Simulation summary

rhombohedral Zr2FeLiO6 in R3 was studied in r2SCAN+rVV10 (remark: doubtful), where its harmonic mean of the directional hole effective masses equals 2.914 m0.
monoclinic GaRhLa3 in C2/m was studied in DFT (r2SCAN), where its CIE 1976 lightness equals 80, its redness (a*) equals -2, its b* value equals 5 and its C* value in CIELAB color space equals 5.
monoclinic NaB3SeO7 in P21/c was studied in DFT (r2SCAN), where its electron effective mass mn* (density of states) equals 12 m0, its 300 K effective density of conduction-band states NC equals 1e+21 cm⁻³, its E_CB2 − E_CB1 equals 0.00 eV, its hole effective mass mh* equals 5.8 m0, its DOS effective mass m*_DOS (holes) equals 10 m0 and its valence band effective density of states Nv at 300 K equals 8.5e+20 cm⁻³.
monoclinic Pd4Zr3Sb4 in Pm was studied in DFT (r2SCAN), where its C46 equals 1.7 GPa.
tetragonal MgScLa4 in P4/mmm was studied in DFT (r2SCAN), where its N(EF) equals 0.92 per eV per atom.
Within r2SCAN with HSE06 band edges, arsenic substituting for silicon in monoclinic Ba2Si3O8 in P21/c (4e position (0.15, 0.18, 0.39), grown under conditions most conducive to this defect) is found to have a formation energy at the VBM for charge state +1 of -1.97 eV, a formation energy at the VBM for charge state 0 of 2.11 eV and a formation energy at the VBM for charge state -1 of 5.21 eV.
Within r2SCAN+D3(BJ)-ATM, tetragonal TaRb2FrO4 in I-42m (+1% isotropic strain within the (001) plane) is found to have a softest optical mode frequency at q = 0 (negative if unstable) of 20.64 1/cm, an average electronic part of the relative permittivity of 2.725, a directionally averaged long-wavelength refractive index of 1.651 and a signed birefringence (nε − nω) of 0.002.
triclinic C20H34N4O4S2 in P-1 was studied in hybrid DFT (HSE06), where its calculated smallest valence-to-conduction band separation at the same k-point equals 4.19 eV and its calculated Eg^SOC equals 4.16 eV.